Computed values

According to a learned potential, on slabs that it relaxed and DFT didn't, F$_{6}$InLiMg (P321) has an average surface energy of the equilibrium crystal shape from slabs relaxed with a machine-learned potential rather than DFT of 0.81 J/m^2, an area fraction of the dominant facet family in the Wulff shape (MLIP-relaxed slabs, no DFT relaxation) of 50 %, an equilibrium crystal shape (ECS) flatness (slabs relaxed by ML potential, not DFT) of 1.04, an equilibrium morphology elongation (slabs optimised with an ML potential, not with DFT) of 1 and a sphericity of the equilibrium crystal shape from slabs relaxed with a machine-learning potential rather than DFT of 0.93.
According to a learned potential, on slabs that it relaxed and DFT didn't, AuCo$_{2}$Se$_{4}$ (Fd$\bar{3}$m) has an average surface energy of the equilibrium crystal shape from slabs relaxed with a machine-learned potential rather than DFT of 0.93 J/m^2, an area fraction of the dominant facet family in the Wulff shape (MLIP-relaxed slabs, no DFT relaxation) of 59 %, an equilibrium crystal shape (ECS) flatness (slabs relaxed by ML potential, not DFT) of 1, an equilibrium morphology elongation (slabs optimised with an ML potential, not with DFT) of 1 and a sphericity of the equilibrium crystal shape from slabs relaxed with a machine-learning potential rather than DFT of 0.97.